formula & space group & case & method & remark & result \\
\hline
C12H19O4P & P2_1 & - & r2SCAN+rVV10 & - & zz component of the P electric-field-gradient tensor in its principal axis system 2.14 ×10²¹ V/m²; P-site field-gradient asymmetry parameter 0.74 \\
Ag4I3Br & I-42m & - & r²SCAN & - & static εr 6.6 \\
MnAl2Te4 & I-42m & - & r2SCAN+rVV10 and PBEsol+U & signs depend on the cell's orientation & piezoelectric charge constant (d14) -2.6 pC/N; piezoelectric charge constant (d36) -0.5 pC/N \\
CuNb(PO4)2 & P2_1/m & - & r²SCAN & - & ∂Eg/∂p 21.7 meV/GPa; computed hydrostatic deformation potential of the gap (dE_g/dlnV) -0.86 eV; computed dE_g^dir/d ln V 1.43 eV; bulk modulus 39.6 GPa \\
Nb2V3As2 & C2/m & - & r²SCAN & - & zz component of the Nb electric-field-gradient tensor in its principal axis system 7.17 ×10²¹ V/m²; Nb-site field-gradient asymmetry parameter 0.76; magnitude of e²qQ/h at the Nb site 55.4 MHz; highest nuclear quadrupole resonance frequency of niobium 8.80 MHz; zz component of the As electric-field-gradient tensor in its principal axis system 4.92 ×10²¹ V/m²; As-site field-gradient asymmetry parameter 0.25 \\
Sr2Ca2Zn & I4/mmm & - & r²SCAN & - & interband contribution to ε2 at 0.5 eV 65; interband contribution to ε2 at 0.75 eV 39; interband contribution to ε2 at 1 eV 20; interband contribution to ε2 at 1.25 eV 17; interband contribution to ε2 at 1.5 eV 9.9; interband contribution to ε2 at 2 eV 4.2 \\
TiO2(100) (P4_2/mnm) deposited on PbBrF(001) & - & - & r2SCAN+rVV10 & - & interface separation energy 0.210 J/m²; shortest interatomic distance across the interface 3.14 angstrom; potential step due to the interface dipole 0.0438 eV \\
ScRhSnAl4 & P4/mmm & -0.5% biaxial strain in the (100) plane & r²SCAN & - & cell volume per atom 17.7 A^3/atom \\
Mg2TiO4 & Pbam & niobium substitutional on titanium, 1 in 4 & r²SCAN & doubtful & net spin magnetic moment per cell 1 Bohr magnetons \\
Sn3S4Te2 & P3m1 & - & rVV10 & - & formation energy from the elements -0.29 eV atom⁻¹ \\
ZrNiCuAl & F-43m & +0.75% biaxial strain in the (001) plane & PBEsol & - & lowest zone-centre optic mode frequency (negative when imaginary) 118.8 cm-1 \\
CsWF7 & Pa-3 & - & r²SCAN & - & rms vibrational amplitude of cesium along a single axis at T = 0 K 0.051 angstrom; rms vibrational amplitude of tungsten along a single axis at T = 0 K 0.041 angstrom; rms vibrational amplitude of fluorine along a single axis at T = 0 K 0.078 angstrom \\
IrIn4S2 & C2/m & - & r2SCAN+rVV10 & - & ρ × λ (worst axis) 197 ×10⁻¹⁶ Ω m² \\
La2SiF2 & P-3m1 & (0001) slab, atoms: as cut & HSE06, as a correction to r2SCAN+rVV10 & - & surface IP (HSE06) 3.02 eV; surface HSE06 electron affinity 2.53 eV \\
Ga2UBr6 & P2_1/c & - & HSE06 & - & computed lowest direct bandgap 2.65 eV \\
La2NiZn & P2_1/m & - & r²SCAN & - & optical dielectric constant (real part, 633 nm) -4.5; Im(ε) at 633 nm 16 \\
KCaTaS4 & P21/m & - & r2SCAN+rVV10 shifted to the HSE06 gap & - & refractive index n (λ → ∞) 2.18; high-frequency relative permittivity 4.77; RI at 589 nm 2.30; long-wavelength birefringence 0.083; birefringence value (Δn) at λ = 589 nm 0.103; Vd 13 \\
MgRhAu2 & P4/mmm & - & r²SCAN & - & average QTAIM charge of Mg 1.64 e; average QTAIM charge of Rh -0.39 e; average QTAIM charge of Au -0.62 e \\
FrGeCl3 & R3m & - & r2SCAN+rVV10 & - & maximum phonon wavenumber 304 cm-1; maximum longitudinal phonon frequency at the Gamma point 293 cm-1; first moment of the normalized phonon density of states 113 cm-1; Debye temperature ΘD based on the mean phonon frequency ⟨ω⟩ 218 K; maximum phonon gap 31 cm-1; ZPE 21.1 meV per atom \\
Cs3GdP2S8 & P2_1 & - & r2SCAN+rVV10 & - & average spin moment ms per Gd site including the moments it induces 7 Bohr magnetons \\
Th3N4(0001) deposited on CaAgP(0001) & - & - & r2SCAN+rVV10 & - & interface separation energy 1.09 J/m²; shortest interatomic distance across the interface 2.35 angstrom; potential step due to the interface dipole 0.14 eV \\
TmTh2Pt2AgSn3 & P3m1 & carriers: holes & a thermal average over PBEsol's bands (fitted to HSE06's) & - & hole conductivity effective mass (HSE06 bands) 0.425 m_0 \\
Mn3Rh2Se8 & C2/m & - & r²SCAN & - & NN Rh–Se separation 2.48 angstrom; NN Mn–Se separation 2.49 angstrom \\
LiCr2SbO6 & R3 & - & r2SCAN+U & - & formation energy relative to the convex hull 66 meV per atom; crystal density 5.31 g/cm³; formation enthalpy with spin-orbit coupling -2.107 eV atom⁻¹ \\
BaAuSn2 & Cmcm & - & r²SCAN & - & ρ × λ (worst axis) 61.3 ×10⁻¹⁶ Ω m² \\
Rb2PdP2 & Cmcm & - & r2SCAN+rVV10 & - & lattice vibrational free energy at 50 K 27 meV per atom; lattice vibrational free energy at 100 K 20 meV per atom; lattice vibrational free energy at 200 K -6 meV per atom; lattice vibrational free energy at 298 K -43 meV per atom; lattice vibrational free energy at 600 K -198 meV per atom; lattice vibrational free energy at 1000 K -464 meV per atom \\
ZnTa2N4 & Fd-3m & - & HSE06 & - & computed band gap 1.13 eV \\
La2CuAl2 & C2/m & - & r²SCAN & - & absorption cross section per unit volume of a small sphere in water from 400 to 700 nm 16 μm²/μm³; absorption cross section per unit volume of a small sphere in water from 700 to 1350 nm 4.7 μm²/μm³ \\
VCrAlC & P6_3mc & - & r²SCAN & - & cell volume per atom 11.7 A^3/atom \\
TaIr3Al2 & P4/mmm & at 10 GPa & PBEsol & - & computed band gap 0.00 eV \\
MgMn5O7F & R3m & - & r2SCAN+U shifted to the HSE06 gap & - & computed blueshift of the absorption onset from the bandgap 0.11 eV; E_onset (direct absorption, α = 10/μm) 3.05 eV; optical absorption coefficient for vertical transitions at a wavelength of 589 nm 0.00 per μm; ideal PCE at 0.5 μm absorber thickness (direct transitions only) 10.2 % \\
Ga3BN4 & Cm & - & r²SCAN & - & crystal density 5.77 g/cm³ \\